r2SCAN predicts that Mg2Te2O7 (Cm) (at 600 K) has an upper cut-off frequency enclosing 50% of the integrated spectral thermal conductivity κ(ω) of 58 cm-1 and an upper cut-off frequency enclosing 90% of the integrated spectral thermal conductivity κ(ω) of 321 cm-1.
r2SCAN+U gives NiGaO3 (P-1) (T/K = 600) an upper cut-off frequency enclosing 50% of the integrated spectral thermal conductivity κ(ω) of 91 cm-1 and an upper cut-off frequency enclosing 90% of the integrated spectral thermal conductivity κ(ω) of 243 cm-1.
r2SCAN predicts that ZnInON (Pmc21) (at 600 K) has an upper cut-off frequency enclosing 50% of the integrated spectral thermal conductivity κ(ω) of 62 cm-1 and an upper cut-off frequency enclosing 90% of the integrated spectral thermal conductivity κ(ω) of 140 cm-1.